Computed values

DFT (r2SCAN) predicts that Mg₂N₂Zn [C2/m, monoclinic] (300 K) has a median mean free path (MFP) of heat-conducting phonons of 87 nm, a median group velocity of heat-carrying phonons of 3.8 km s⁻¹ and a median phonon scattering time for heat-carrying modes of 19 ps. r2SCAN+U predicts that O₃VY [P6₃cm, hexagonal] (600 K) has a median mean free path (MFP) of heat-conducting phonons of 30 nm, a median group velocity of heat-carrying phonons of 3.7 km s⁻¹ and a median phonon scattering time for heat-carrying modes of 6.4 ps. r2SCAN+rVV10 gives Sr3Si2As4 [C2/c] (at 300 K) a median mean free path (MFP) of heat-conducting phonons of 33 nm, a median group velocity of heat-carrying phonons of 2.3 km s⁻¹ and a median phonon scattering time for heat-carrying modes of 12 ps. DFT (r2SCAN) gives CuNa₂P [Cmcm, orthorhombic] (300 K) a median mean free path (MFP) of heat-conducting phonons of 11 nm, a median group velocity of heat-carrying phonons of 2.4 km s⁻¹ and a median phonon scattering time for heat-carrying modes of 4.3 ps.